{"formula": "LaSb3O9", "sg": "Cmcm", "xc": "r2SCAN", "computed band gap [eV]": 2.45}
{"formula": "CuCr4VSe8 (copper chromium vanadium selenide)", "sg": "F-43m", "xc": "HSE06", "computed band gap [eV]": 0.94}
{"formula": "Hf3Zr2S6Se4", "sg": "P3m1", "case": "at 1 GPa", "xc": "r²SCAN+D3(BJ)", "computed band gap [eV]": 0.47}
{"formula": "Ta-W-Cr compound TaWCr2", "sg": "Fm-3m", "xc": "r2SCAN", "computed band gap [eV]": 0.00}
{"formula": "Sr2CdO2ClBr", "sg": "I4mm", "case": "on the lattice of Sr2ZnO2ClBr", "xc": "DD-PBE0", "computed band gap [eV]": 2.84}
{"formula": "SrFeRhAs2 (strontium iron rhodium arsenide)", "sg": "I-4m2", "case": "(100) face, 7.9 Å film", "xc": "r2SCAN", "computed band gap [eV]": 0.00}
{"formula": "Be2HgZn2Se5 (beryllium mercury zinc selenide)", "sg": "R3m", "case": "+1.5% uniaxial strain along [11-20]", "xc": "HSE06", "computed band gap [eV]": 1.54}
{"formula": "KNiCl3 (potassium nickel chloride)", "sg": "P63cm", "xc": "HSE06", "computed band gap [eV]": 4.47}